r2SCAN predicts that Pt2CuAl [Pmmm] has a volume of the unit cell of 55.00 Å³, a number of atoms in the cell of 4 and a volume per atom of 13.75 Å³.
r2SCAN predicts that AcPd2 [#139] has a volume of the unit cell of 276.4 Å³ and a number of atoms in the cell of 12.
r2SCAN predicts that La2Rh3Ir2B4 [#69] has a volume of the unit cell of 632.7 Å³ and a number of atoms in the cell of 44.
r2SCAN gives LaCuSe3 [R-3c] a volume of the unit cell (hexagonal axes, 30 atoms) of 675.4 Å³.
r2SCAN predicts that Ba2AlTe3O12 [#166] has a volume of the unit cell (hexagonal axes) of 779.8 Å³, a number of formula units Z of 3 and a volume per atom of 14.44 Å³.
PBEsol predicts that Ba3MgTe4 [#221] has a volume of the unit cell (Z = 1) of 311.2 Å³ and a volume per atom of 38.90 Å³.
r²SCAN+rVV10 gives CaTlSCl [#160] a volume of the unit cell (hexagonal axes, 12 atoms) of 329.5 Å³.
PBEsol gives NbRu [#63] a volume of the unit cell (Z = 4) of 126.3 Å³.
r2SCAN predicts that GeSiCSn [Pmm2] has a volume of the unit cell (Z = 1) of 72.24 Å³ and a volume per atom of 18.06 Å³.
HSE12s predicts that Ru7Sn3 [C2/m] has a volume of the unit cell of 301.2 Å³ and a number of formula units Z of 2.
PBEsol gives La5Zn2Sn [#140] a volume of the unit cell (32 atoms) of 926.9 Å³.
rev-vdW-DF2 gives SbInPAs [R3m] (remark: doubtful: the cells may differ in a second way, such as a distortion that only some of them made, so their differences needn't come from the stated change) a volume of the unit cell (hexagonal axes, Z = 3) of 364.6 Å³ and a volume per atom of 30.39 Å³.
r2SCAN gives CeRhIn [#189] a volume of the unit cell of 200.8 Å³ and a number of atoms in the cell of 9.
r2SCAN gives Y5Cu2Sb [#140] a volume of the unit cell (32 atoms) of 808.6 Å³.
r2SCAN gives MgScAlTe4 [I-4] a volume of the unit cell (14 atoms) of 488.1 Å³.
r2SCAN gives LiNbPt2 [#123] a volume of the unit cell of 58.24 Å³ and a number of atoms in the cell of 4.